Calculated properties

r2SCAN+U gives ZnUSbO6 [P-31c] a convex hull distance ΔE<sub>hull</sub> of 13 meV/atom and a mass density of 7.80 g/cm³.
DFT-r2SCAN predicts that ZnBeS<sub>2</sub> [Pmn2<sub>1</sub>] (at 600 K) has an upper cut-off frequency enclosing 50% of the integrated spectral thermal conductivity κ(ω) for 100 nm grains of 78 1/cm and an upper cut-off frequency enclosing 90% of the integrated spectral thermal conductivity κ(ω) for 100 nm grains of 219 1/cm.
DFT-r2SCAN predicts that CaCu<sub>2</sub>Si [R-3m] has a formation energy of -0.3 eV/atom.
r2SCAN+rVV10 predicts that I41md TaP(001) on R-3c LaCuO3(01-12) has a minimum distance across the interface d<sub>min</sub> of 1.95 Å.
DFT-HSE06 predicts that SrMnF<sub>4</sub> [I4<sub>1</sub>/a] has a maximum absolute site-projected moment within Mn spheres of 4.19 μ_B.
DFT-r2SCAN predicts that Li<sub>2</sub>EuSiO<sub>4</sub> [P3<sub>1</sub>21] (at 300 K) has an upper cut-off frequency enclosing 50% of the integrated spectral thermal conductivity κ(ω) for 100 nm grains of 61 1/cm and an upper cut-off frequency enclosing 90% of the integrated spectral thermal conductivity κ(ω) for 100 nm grains of 231 1/cm.
r2SCAN+rVV10 predicts that Ag3RuCl8 [#21] has a magnetic moment of 0.2 μ_B/atom.
r2SCAN+rVV10 predicts that silicon-nitrogen-hydrogen glass (54 at.% Si, 12 at.% N and 34 at.% H, density 2.168 g/cm³) (remark: a learned potential made the glass) has a Cahill minimum lattice thermal conductivity at 300 K of 1.2 W m-1 K-1, a Cahill-Pohl minimum thermal conductivity at high temperature of 1.5 W m-1 K-1, a speed of sound (longitudinal) of 7.21 km/s and a shear-wave velocity V<sub>S</sub> of 4.02 km/s.